DFT results

## WSTe, sheet, two layers, parallel, S over Te
HSE06@PBE results
calculated Eg^dir: 0.955 eV

## Sn2Pb3SeTe4 [I4mm]
DFT (PBEsol) results
remark: doubtful: the gap is so narrow that the bands may be crossed or inverted
calculated Eg^dir: 0.060 eV